Computed values

- Ir3Fe3Cu2 in Cmmm: PET-OMat-S (machine-learned potential) volume of the unit cell 206.8 Å³, number of formula units Z 2, volume per atom 12.93 Å³
- Na₃Sr₃Sb₂Bi in P6̄2m, no. 189: DFT-LDA volume of the unit cell (Z = 1) 271.2 Å³
- HgH₂S in C2/m, no. 12: r²SCAN+rVV10 conventional cell volume 295.2 Å³, number of atoms in the cell 16
- LiFeTi₂O₆ in R3, no. 146: r²SCAN+U conventional cell volume (hexagonal axes, Z = 3) 301.8 Å³
- Pd₆S in R3̄m, no. 166: mBEEF unit-cell volume (hexagonal axes, Z = 3) 309.8 Å³, volume per atom 14.75 Å³
- FrCsPtH₂ in Cmcm, no. 63: GGA-PBEsol conventional cell volume (Z = 4) 508.7 Å³, volume per atom 25.44 Å³
- LaMn2C2 in Fddd: r²SCAN unit-cell volume 522.0 Å³, number of atoms in the cell 40, volume per atom 13.05 Å³
- Al2Ga2P3As in Amm2: GGA-PBEsol unit-cell volume 334.2 Å³, number of atoms in the cell 16